Computed values

When cubic Fe-Ir-Ni-Ga compound FeIrNiGa (F-43m) is calculated with optB88-vdW, the magnetic moment is 0.85 μ_B/atom.